Calculated properties

* Ba2AlNbS6 [R-3m, No. 166]: r²SCAN shifted to the HSE06 gap theoretical E_onset − Eg 0.59 eV, lowest photon energy with direct absorption coefficient α_dir ≥ 10 μm⁻¹ 1.69 eV, optical absorption coefficient for vertical transitions at a wavelength of 589 nm 38 per μm, η_max of an ideal 0.5 μm thick solar cell (direct transitions only) 16.0 %
* BaSc2S4 [Cmcm]: r²SCAN shifted to the HSE06 gap theoretical E_onset − Eg 0.67 eV, lowest photon energy with direct absorption coefficient α_dir ≥ 10 μm⁻¹ 3.40 eV, optical absorption coefficient for vertical transitions at a wavelength of 589 nm 0.00 per μm, η_max of an ideal 0.5 μm thick solar cell (direct transitions only) 9.4 %
* NaCdAuTe2 [Pccm, No. 49]: r²SCAN+rVV10 shifted to the HSE06 gap theoretical E_onset − Eg 0.65 eV, lowest photon energy with direct absorption coefficient α_dir ≥ 10 μm⁻¹ 2.91 eV, optical absorption coefficient for vertical transitions at a wavelength of 589 nm 0.059 per μm, η_max of an ideal 0.5 μm thick solar cell (direct transitions only) 10.1 %
* PuCl6 [R-3]: r²SCAN+rVV10 shifted to the HSE06 gap theoretical E_onset − Eg 0.10 eV, lowest photon energy with direct absorption coefficient α_dir ≥ 10 μm⁻¹ 2.20 eV, optical absorption coefficient for vertical transitions at a wavelength of 589 nm 8.3 per μm, η_max of an ideal 0.5 μm thick solar cell (direct transitions only) 25.1 %